formula, symmetry, method, remark, result
Ba2ThC6, Cmmm, r2SCAN+rVV10, -, magnetic moment 0.00 μB per formula unit
PbAuCa₂, P4/mmm, DFT-r2SCAN, -, total magnetic moment 0.00 μB per formula unit
Hf₂LaRbO₆, I-42m, DFT-r2SCAN, -, magnetic moment 0.00 μB/formula unit
Co₂ThAs₂, P4/nmm, DFT-r2SCAN, the magnetic order is undecided, net magnetic moment 0.00 μB/formula unit